Calculated properties

r2SCAN+U and HSE06 predicts that TiTaO4 (P21/c) has a static dielectric constant of 64.1.
r2SCAN+U and HSE06 gives SrFeSn(PO4)3 (R-3) a static dielectric constant of 10.3.
DFT (PBEsol) predicts that SrBaF4 (R-3m) has a static dielectric constant of 8.0.
DFT (r2SCAN) predicts that Cs2GeF6 (Fm-3m) has a static dielectric constant of 5.0.
r2SCAN and r2SCAN+rVV10 gives monoclinic SrGeSe₃ (C2/m, monoclinic) a static dielectric constant of 12.2.
DFT (r2SCAN) gives tetragonal lithium hexafluorostannate (P4₂/mnm, tetragonal) a static dielectric constant of 6.3.
DFT (PBEsol) gives rhombohedral RbSbTe₂ (R3m, rhombohedral) (remark: doubtful) a static dielectric constant of 34.4.
r2SCAN and r2SCAN+rVV10 predicts that orthorhombic BaLaCuSe₃ (Cmcm, orthorhombic) has a static dielectric constant of 13.9.